Simulation summary

A neutral iridium vacancy in Bi$_3$IrO$_7$ (Cmcm) (under iridium-rich conditions) was studied in r²SCAN (remark: Another defect let the crystal relax to a form that is 6 meV per atom lower, so the crystal may be unstable, though in a metal so small a gain may come from the sampling of k-points), where its unrelaxed E$_{form}$ equals 8.36 eV.